DFT results

compound	symmetry	system	functional	remark	result
molybdenum palladium nitride (Mo3PdN)	Pm-3m	-	r²SCAN	-	absorption of a small sphere in water (400 to 700 nm) 12 μm²/μm³; absorption of a small sphere in water (700 to 1350 nm) 4.0 μm²/μm³
NdCu2Ge2	I4/mmm	neutral Cu vacancy, Cu-rich	r²SCAN	-	formation energy 0.81 eV
SbAsTeSe2	R3m	arsenic-on-antimony antisite, in the growth regime where the defect forms most readily	r2SCAN+rVV10 with HSE06 band edges	-	formation energy with Fermi level in mid gap 0.10 eV
cesium potassium tin bromide (Cs2KSn2Br7)	I4/mmm	-	r2SCAN+rVV10 shifted to the HSE06 gap	-	refractive index at long wavelengths 2.22; electronic permittivity 4.91; refractive index at 589 nm 2.46; birefringence at long wavelengths 0.249; birefringence at 589 nm 0.270; onset of direct absorption at 1 per μm 1.36 eV
Sr7Al4Sn9 intermetallic	Fmm2	-	r²SCAN	-	states at the Fermi level 0.35 per eV per atom
BaCu2SiS4	I222	-	r²SCAN	-	formation energy -1.06 eV per atom
potassium lanthanum yttrium telluride (K3La2YTe6)	C2/m	-	PBEsol	-	shear modulus (Hill average) 16.16 GPa; Young's modulus (Hill average) 40.60 GPa; highest zone-centre vibration of the computed cell 158.9 cm⁻¹; energy of mixing from KLaTe2 and KYTe2 in the R-3m structure 3.981 meV/atom; Poisson's ratio (Hill average) 0.257; longitudinal speed of sound in a polycrystal 3.230 km/s
zinc iron tin fluoride (ZnFeSnF6)	C2	-	r2SCAN+U	-	bulk modulus 59 GPa
MgPSe3 on WSi2N4	-	-	HSE06 with r2SCAN's spin-orbit shift	-	calculated lower sheet's gap 2.730 eV; calculated upper sheet's gap 3.039 eV
strontium aluminum iron oxide (Sr6AlFeO2)	Fm-3m	-1% strain applied along the [111] axis	optB88-vdW+U	-	net magnetic moment 0.19 μB per atom
magnesium zinc oxide (MgZnO2)	Pmc2_1	holes	PBEsol on HSE06 bands + spin-orbit coupling	-	conductivity mass at 300 K (a) 1.6 m_e; conductivity mass at 300 K (b) 14 m_e; conductivity mass at 300 K (c) 3.5 m_e
silver copper protactinium nitride (AgCuPa2N4)	P-6m2	-	HSE06	-	static dielectric constant 16.7
SnF4 (tin tetrafluoride)	I4/mmm	T = 600 K	r2SCAN+rVV10	-	median free path (heat carriers) 4.8 nm; median speed (heat carriers) 5.0 km/s; median lifetime (heat carriers) 1.0 ps
C3H10Cd2N2Se2	Cmc2_1	-	r2SCAN+rVV10 shifted to the HSE06 gap	-	refractive index at 589 nm (along a) 2.00; refractive index at 589 nm (along b) 2.03; refractive index at 589 nm (along c) 2.06
Ti(0001)/ZrSiO4(100) (zircon structure) stack	-	-	r2SCAN+rVV10	this method failed its lab check	work of separation 2.07 J/m²; work of adhesion (at most twice the metal's surface energy) 2.07 J/m²; contact angle 98 degrees
tin platinum selenide (SnPtSe4)	P-3m1	iodine substitutional on selenium (site 4 of 4), substituted fraction x = 1/24	rVV10	-	density of states within about 0.4 eV of the Fermi level 0.287 states/eV per atom
Mn2CoPo3	P6_3/mcm	-	r²SCAN	-	net magnetic moment 0.00 μB per atom
fcc Rh(111)/hexagonal BaAgP(11-20) interface, fit 2	-	-	r2SCAN+rVV10 with HSE06 band edges	this method failed a lab check: a barrier's change between two metals on one substrate	electron barrier 0.207 eV; hole barrier 0.528 eV
calcium bismuth phosphide (Ca3BiP)	Pmmn	-	r2SCAN shifted to the HSE06 gap + spin-orbit coupling	-	refractive index at long wavelengths 3.06; electronic permittivity 9.35; refractive index at 589 nm 3.65; birefringence at long wavelengths 0.189; birefringence at 589 nm 0.461; onset of direct absorption at 1 per μm 1.35 eV
CoGa2S4	I-42m	at 300 K	r²SCAN	-	lattice thermal conductivity (a) 18 W/(m K); lattice thermal conductivity (b) 18 W/(m K); lattice thermal conductivity (c) 17 W/(m K)
MgPd2Zn intermetallic	P4/mmm	-	r²SCAN	-	bulk modulus 127 GPa
NbFeIrGa intermetallic	F-43m	193Ir Mössbauer effect	r²SCAN	-	isomer shift against Ir metal (Ir) 0.74 mm/s
nickel indium selenide (Ni2InSe3)	P-3m1	-	r²SCAN	-	elastic constant (C11) 118 GPa; elastic constant (C12) 37.8 GPa; elastic constant (C13) 43.1 GPa; elastic constant (C33) 86.7 GPa; elastic constant (C44) 30.6 GPa; elastic constant (C14) 11.1 GPa
actinium palladium arsenide (AcPdAs)	P6_3/mmc	-	r²SCAN	-	volume 24.2 Å³ per atom